| Crystal | Space group | Theory | Result |
|---|---|---|---|
| AlInO6W | P-31c | GGA-PBEsol | cell volume 197.6 Å³; number of atoms in the cell 18 |
| O3SrZr | C2/m | SevenNet-0 (machine-learned potential) | unit-cell volume (Z = 4) 318.1 Å³ |
| Na3As | Fm-3m | HSEsol | conventional cell volume (16 atoms) 349.9 Å³; volume per atom 21.87 Å³ |
| GdCoGe3 | Fmm2 | HSE | unit-cell volume (20 atoms) 349.5 Å³ |
| In2La4O | I4/mmm | r²SCAN | conventional cell volume 424.0 Å³; number of atoms in the cell 14; volume per atom 30.29 Å³ |
| As2GeLi3Mn3 | P-62m | r²SCAN | conventional cell volume 143.0 Å³; number of atoms in the cell 9 |
| AgTe | F-43m | MACE-MPA-0 (machine-learned potential) | volume of the unit cell (Z = 4) 259.8 Å³ |
| Rb2CrW5O18 | Cmmm | PBE+U | conventional cell volume 745.7 Å³; number of atoms in the cell 52; volume per atom 14.34 Å³ |
| ordered Mg0.4Zn0.6Se0.8Te0.2 | R3m | SevenNet-0 (machine-learned potential) | unit cell volume (hexagonal axes, 30 atoms) 786.0 Å³; volume per atom 26.20 Å³ |
| CrPd12Sn3 | P4/mmm | r²SCAN | unit cell volume 251.4 Å³; number of formula units Z 1; volume per atom 15.71 Å³ |
| CoHf4Ir2 | R-3m | r²SCAN | unit-cell volume (hexagonal axes) 392.9 Å³; number of atoms in the cell 21; volume per atom 18.71 Å³ |
| BeMgTe4Zn2 | Pm | HSEsol | volume of the unit cell 220.5 Å³; number of formula units Z 1 |